Simulation summary

We ran r2SCAN+rVV10 on AsCuGeHf (space group P4/nmm, No. 129) and found that its total magnetic moment is 0.00 μB/formula unit.
When AlAs3In4Li2Se4 (space group C2, No. 5) is calculated with r2SCAN+rVV10, the magnetic moment per formula unit is 0.00 μB.